Simulation summary

lithium tungsten oxide Li$_{2}$WO$_{4}$ (I$\bar{4}$2d)
functional: r²SCAN
total moment μ$_{tot}$: 0.00 μB per formula unit

Zr12As13 (R-3m)
functional: r²SCAN
net moment per formula unit: 0.00 μB

lithium palladium antimonide LiPdSb (P6$_{3}$/mmc)
functional: r²SCAN
magnetic moment per formula unit: 0.00 μB

Bi2CuAlS5 (P21/m)
functional: r²SCAN+rVV10
net moment per formula unit: 0.00 μB

zinc palladium oxide ZnPdO$_{2}$ (P4$_{2}$/mmc)
functional: r²SCAN
magnetic moment per formula unit: 0.00 μB

potassium lutetium oxide KLuO$_{2}$ (R$\bar{3}$m)
functional: r²SCAN+rVV10
total magnetic moment: 0.00 μB/formula unit

HgAu2SnSe4 (I-4)
functional: r²SCAN+rVV10
magnetic moment: 0.00 μB per formula unit

intermetallic Ti$_{3}$Ni$_{8}$Zn$_{5}$ (Pm$\bar{3}$m)
functional: PBEsol
total magnetic moment per formula unit: 0.00 μ_B